Simulation summary

monoclinic InGaAl4Bi4P2 (#8) by r2SCAN+D3(BJ) → cell volume 678.0 Å³, number of formula units Z 2
trigonal MgCd2O3 (#164) by HSE06 → cell volume 70.74 Å³, number of atoms in the cell 6
CsLiMg4(BF4)10 (P-1) by r2SCAN → cell volume 883.7 Å³, number of formula units Z 1
chalcopyrite ZnGeAs2 (#122) by BLYP → cell volume (16 atoms) 399.5 Å³
TbMn2Si2 (I4/mmm) by PET-OMat-S (machine-learned potential) (remark: not the ground state) → cell volume (Z = 2) 157.2 Å³
α-ThSiO4 by PBEsol → cell volume (24 atoms) 320.3 Å³, volume per atom 13.35 Å³
orthorhombic AgAuSe (#70) by r2SCAN+D4 → cell volume (48 atoms) 1089 Å³
Heusler Ni2HfAl by r2SCAN → cell volume (Z = 4) 220.6 Å³
tetragonal AgCu (#129) by PET-OMAD-S (machine-learned potential) → cell volume 112.0 Å³, number of atoms in the cell 8
triclinic MgZn(SeCN)4 (#1) by r2SCAN → cell volume 320.5 Å³, number of formula units Z 1
rhombohedral Mn3CrFe3Co4Si5 (#160) by MACE-MPA-0 (machine-learned potential) → cell volume (hexagonal axes) 519.0 Å³, number of formula units Z 3, volume per atom 10.81 Å³
tetragonal Hf2TiAg (#123) by r2SCAN → cell volume (4 atoms) 78.12 Å³